1. SSc4Te5 (C2/m, #12), temperature: 300: HSE Γ_4ph/Γ_total of heat-carrying modes (300 K, BTE, HSE06) 9.8 %, phonon mean free path at 50% cumulative lattice thermal conductivity at 300 K (BTE, HSE06) 17.1 nm